We ran r2SCAN+rVV10 on Ta(110) on GeO2(101) (rutile structure) (remark: this method failed its lab check) and found that its work of separation is 3.54 J/m², its work of adhesion (at most twice the metal's surface energy) is 3.54 J/m² and its contact angle is 76 degrees.

We ran r2SCAN+rVV10 on La₂NiP (Cmcm) and found that its states at the Fermi level is 0.56 per eV per atom.

We ran r2SCAN on Li₅SbS₃I₂ (Pnnm) and found that its energy above hull is 0.0 meV/atom, its cohesive energy is 3.20 eV/atom, its density is 3.15 g/cm³ and its formation energy with spin-orbit coupling is -1.209 eV/atom.

We ran r2SCAN+rVV10 on the single-layer PtS₂/Td-MoTe₂ interface and found that its unrelaxed work of separation is 0.311 J/m², its spacing is 3.109 Å, its work function of the contact is 4.792 eV and its change of vacuum level on adding the sheet is 0.225 eV.

When RbCsCd2As2 (P-3m1) is calculated with PBEsol, the energy of formation is -0.38 eV per atom.

When a carbon-for-oxygen substitution (C_{O}) in Li₂ScIO₆ (R3) (Wyckoff position 9b at (0.01, 0.38, 0.45)) is calculated with r2SCAN with HSE06 band edges (remark: further charges may be stable), the zero phonon line (hole capture at charge +1) is 2.93 eV, the relaxation energy (hole capture at charge +1) is 1.71 eV, the mean phonon energy (hole capture at charge +1) is 56 meV and the lower bound on the Huang Rhys factor (hole capture at charge +1) is 30.8.

When C₂H₈N₂ (P2₁/c) (at 4 GPa) is calculated with HSE06+D3, the longest distance from C to its first shell of neighbours is 1.092 Å and the change in volume is -16.65 %.

We ran r2SCAN with HSE06 band edges on a nitrogen-for-oxygen substitution (N_{O}) in β-MgSO₄ (crystallographic site 4c, frac. coords. [0.35, 0.25, 0.46]) and found that its emission width at 300 K (electron capture at charge 0) is 0.97 eV.

When the chlorine vacancy (V_{Cl}) in CuHgSCl (Pmma) (Wyckoff position 2e (0.25, 0, 0.06), at the chemical potential limit most favorable to the defect) is calculated with r2SCAN+rVV10 with HSE06 band edges, the formation energy with Fermi level at valence band top (charge +1) is 0.17 eV and the formation energy with Fermi level at valence band top (charge -1) is 2.15 eV.

We ran AM05 on La₂CoSn (Pnma) and found that its density of states within about 0.4 eV of the Fermi level is 1.049 states/eV per atom, its spin polarisation near the Fermi level is -10.18 % and its largest spin moment on one atom is 0.526 μB.

We ran r2SCAN on Mg₆HfO₈ (Fm3̄m) and found that its mean Bader charge (Mg) is 1.75 e, its mean Bader charge (Hf) is 2.57 e and its mean Bader charge (O) is -1.63 e.

When TiRh₂Pt (P4/mmm) is calculated with r2SCAN, the bulk modulus is 259 GPa.

We ran r2SCAN on NbSiO₄ (I4₁/amd) and found that its density is 4.80 g/cm³, its energy above competing phases is 101 meV/atom and its cohesive energy is 6.55 eV/atom.

We ran r2SCAN on Cu2O (Pn-3m) (at 8 GPa) and found that its lowest optical phonon at the zone centre (negative if imaginary) is 65.50 cm⁻¹.

When LaZrCu₂Sb₂ (P3̄m1) is calculated with r2SCAN, the resistivity from phonons at 300 K (in the basal plane) is 60.30 μΩ cm, the resistivity from phonons at 300 K (along c) is 53.85 μΩ cm, the electron-phonon coupling constant λ is 0.431 and the electrons' mean free path at 300 K is 4.484 nm.

We ran r2SCAN+rVV10 on GdAsTe (Pnma) and found that its hole mass (along a) is 0.26 m_e, its hole mass (along b) is 0.36 m_e and its hole mass (along c) is 1.1 m_e.

When Sr₂Rh₄Bi₃ (Cmce) is calculated with r2SCAN, the states at Fermi level with spin-orbit coupling is 0.63 per eV per atom.

We ran r2SCAN on BaRuO₅ (R3̄c) and found that its gap slope with pressure is -56.2 meV/GPa, its calculated gap slope with log volume is 2.01 eV, its calculated least direct gap slope with log volume is 1.98 eV and its hydrostatic bulk modulus is 35.8 GPa.

We ran r2SCAN on ScMoGa (Imma) and found that its permittivity at 633 nm (ε1) is 1.9 and its permittivity at 633 nm (ε2) is 21.

We ran r2SCAN on Y₂Ru₃Cu (R3̄m) and found that its energy of formation is -0.29 eV per atom.

When Sr₂Pd₄Ga₃Si (P4̄m2) is calculated with r2SCAN, the field gradient Vzz (Sr) is 0.10 ×10²¹ V/m², the field gradient's asymmetry (Sr) is 0.70, the quadrupole coupling size (Sr) is 0.741 MHz, the highest NQR line (Sr) is 0.119 MHz, the field gradient Vzz (Si) is -2.30 ×10²¹ V/m² and the field gradient's asymmetry (Si) is 0.00.

When In₂Al₅As₄Sb₃ (R3m) is calculated with PBEsol, the elastic constant C44 is 25.68 GPa, the Poisson's ratio (Hill average) is 0.284, the Vickers hardness (empirical estimate) is 4.355 GPa, the longitudinal speed of sound in a polycrystal is 4.593 km/s, the transverse speed of sound in a polycrystal is 2.521 km/s and the elastic Debye temperature is 279.2 K.

We ran r2SCAN + spin-orbit coupling on p-type transport in Li₂B₄O₇ (I4₁cd) (remark: The holes are so heavy that they may hop rather than move in bands, which the calculation assumes) and found that its highest power factor over relaxation time (300 K) is 8.8 ×10¹⁰ W/(m K² s), its highest power factor over relaxation time (600 K) is 7.2 ×10¹⁰ W/(m K² s) and its highest power factor over relaxation time (900 K) is 5.8 ×10¹⁰ W/(m K² s).

When LiTl₂CuSe₄ (I4̄) (calculated at 300 K) is calculated with r2SCAN+rVV10, the frequency below which heat is carried (50%) is 21 cm-1 and the frequency below which heat is carried (90%) is 53 cm-1.